Computed values

r²SCAN predicts that Sr2Pt [R-3m] has a ρ_calc of 5.29 g/cm3, an energy above the lowest-energy combination of other phases of 40 meV atom⁻¹, an atomisation energy per atom of 3.76 eV/atom and a DOS at the Fermi level of 0.33 per eV per atom.

r2SCAN+rVV10 gives Cs2InGaSe4 [C2/m] a ρ_calc of 4.85 g/cm3 and an atomisation energy per atom of 3.38 eV/atom.

In the lab, Na2Ca3Al2F14 (I213) shows a density of 2.974 g/cm³ (verneite, from unit cell and empirical formula of natural sample, X-ray density). r2SCAN+rVV10 predicts that verneite (Na2Ca3Al2F14) has a ρ_calc of 3.09 g/cm3, an energy above the lowest-energy combination of other phases of 0 meV atom⁻¹ and an atomisation energy per atom of 5.29 eV/atom.

r²SCAN predicts that cubic perovskite YRh3B has a ρ_calc of 9.32 g/cm3, an energy above the lowest-energy combination of other phases of -52 meV atom⁻¹, an atomisation energy per atom of 6.15 eV/atom and a DOS at the Fermi level of 0.60 per eV per atom.

r2SCAN+D4 predicts that Li2TiSiO5 [P4/nmm] has a ρ_calc of 3.13 g/cm3 and an energy above the lowest-energy combination of other phases of -15 meV atom⁻¹.

r²SCAN predicts that YFe4Ge2 [P42/mnm] has a ρ_calc of 7.14 g/cm3, an energy above the lowest-energy combination of other phases of 65 meV atom⁻¹, an atomisation energy per atom of 4.64 eV/atom and a DOS at the Fermi level of 0.51 per eV per atom.

r²SCAN predicts that Zr6Ta3Mo2C9 [R-3m] (spin polarization neglected) has a ρ_calc of 8.98 g/cm3, an atomisation energy per atom of 7.66 eV/atom and a DOS at the Fermi level of 0.29 per eV per atom.

r²SCAN predicts that NaCuH3 [Pm-3m] has a ρ_calc of 3.58 g/cm3, an energy above the lowest-energy combination of other phases of 54 meV atom⁻¹, an atomisation energy per atom of 2.48 eV/atom and a DOS at the Fermi level of 0.11 per eV per atom.

GGA-PBEsol predicts that HoAgZn2 [Fm-3m] has a ρ_calc of 9.59 g/cm3 and a DOS at the Fermi level of 0.35 per eV per atom.

r²SCAN gives ScPt2Si [Cmcm] a ρ_calc of 12.11 g/cm3, an energy above the lowest-energy combination of other phases of -16 meV atom⁻¹, an atomisation energy per atom of 6.23 eV/atom and a DOS at the Fermi level of 0.25 per eV per atom.

r2SCAN+rVV10 gives La2Bi2Th3O12 [I4/mmm] a ρ_calc of 8.78 g/cm3 and an atomisation energy per atom of 6.86 eV/atom.

r²SCAN predicts that LuZr3C [Pm-3m] has a ρ_calc of 7.46 g/cm3, an energy above the lowest-energy combination of other phases of 187 meV atom⁻¹, an atomisation energy per atom of 6.06 eV/atom and a DOS at the Fermi level of 0.96 per eV per atom.

r²SCAN gives SrSnXe2F6 [Fm-3m] a ρ_calc of 4.99 g/cm3 and an atomisation energy per atom of 3.58 eV/atom.

r²SCAN gives Hf4CN3 [Cmmm] a ρ_calc of 13.49 g/cm3, an energy above the lowest-energy combination of other phases of 7 meV atom⁻¹, an atomisation energy per atom of 7.66 eV/atom and a DOS at the Fermi level of 0.26 per eV per atom.

r2SCAN+rVV10 predicts that BaLa2Mo2O3N4 [I4/mmm] has a ρ_calc of 7.17 g/cm3, an atomisation energy per atom of 6.19 eV/atom and a DOS at the Fermi level of 0.14 per eV per atom.

r2SCAN+U gives RbCrF4 [P4/mbm] a ρ_calc of 3.97 g/cm3.

rev-vdW-DF2 predicts that AcSbTe2 [Amm2] has a ρ_calc of 7.32 g/cm3, an energy above the lowest-energy combination of other phases of 180 meV atom⁻¹ and a DOS at the Fermi level of 0.47 per eV per atom.

Experiment gives VSbO4 (P42/mnm) a density of 5.98 g/cm³. r²SCAN gives VSbO4 [I41md] a ρ_calc of 5.96 g/cm3 and an atomisation energy per atom of 5.17 eV/atom.

r2SCAN+rVV10 predicts that Bi2Zn5S8 [P-4m2] has a ρ_calc of 5.04 g/cm3, an energy above the lowest-energy combination of other phases of 75 meV atom⁻¹ and an atomisation energy per atom of 3.27 eV/atom.

r2SCAN+rVV10 gives BaAuTeF [P42/ncm] a ρ_calc of 7.72 g/cm3, an energy above the lowest-energy combination of other phases of 15 meV atom⁻¹ and an atomisation energy per atom of 4.49 eV/atom.

r²SCAN gives MgNi3Be2 [P4/mmm] a ρ_calc of 5.89 g/cm3, an energy above the lowest-energy combination of other phases of 43 meV atom⁻¹, an atomisation energy per atom of 4.19 eV/atom and a DOS at the Fermi level of 0.25 per eV per atom.

r²SCAN gives CaSc2P2 [I4/mmm] a ρ_calc of 2.72 g/cm3, an energy above the lowest-energy combination of other phases of 89 meV atom⁻¹, an atomisation energy per atom of 4.69 eV/atom and a DOS at the Fermi level of 0.70 per eV per atom.

r²SCAN gives Li3TaS4 [C2] a ρ_calc of 3.92 g/cm3 and an atomisation energy per atom of 4.43 eV/atom.

r2SCAN+rVV10 gives KTe3 [Pmmn] a ρ_calc of 4.79 g/cm3, an atomisation energy per atom of 2.55 eV/atom and a DOS at the Fermi level of 0.361 per eV per atom.

r²SCAN gives LiRhZr2S6 [R-3] a ρ_calc of 3.89 g/cm3, an energy above the lowest-energy combination of other phases of 50 meV atom⁻¹ and an atomisation energy per atom of 5.04 eV/atom.

r²SCAN predicts that Li4IrGe [Immm] has a ρ_calc of 5.96 g/cm3, an energy above the lowest-energy combination of other phases of 26 meV atom⁻¹ and a DOS at the Fermi level of 0.28 per eV per atom.

r2SCAN+U predicts that PbLa2MnO6 [Fm-3m] has a ρ_calc of 7.56 g/cm3 and a DOS at the Fermi level of 0.14 per eV per atom.

r2SCAN+D4 predicts that TiH2Se4 [P21] has a ρ_calc of 4.20 g/cm3 and an energy above the lowest-energy combination of other phases of 44 meV atom⁻¹.

r²SCAN predicts that BaHf(PO4)2 [P-3m1] has a ρ_calc of 4.66 g/cm3, an energy above the lowest-energy combination of other phases of 8 meV atom⁻¹ and an atomisation energy per atom of 6.25 eV/atom.

r²SCAN gives Li3Fe4P4 [P4mm] a ρ_calc of 3.65 g/cm3, an energy above the lowest-energy combination of other phases of 70 meV atom⁻¹, an atomisation energy per atom of 3.86 eV/atom and a DOS at the Fermi level of 0.49 per eV per atom.

GGA-PBE predicts that L12 ZrRh3 [Pm-3m] has a ρ_calc of 10.73 g/cm3, an energy above the lowest-energy combination of other phases of -150 meV atom⁻¹, an atomisation energy per atom of 6.54 eV/atom and a DOS at the Fermi level of 0.92 per eV per atom.

GGA-PBE gives Ag2Se7S8 [C2] a ρ_calc of 3.74 g/cm3, an energy above the lowest-energy combination of other phases of 93 meV atom⁻¹ and an atomisation energy per atom of 2.74 eV/atom.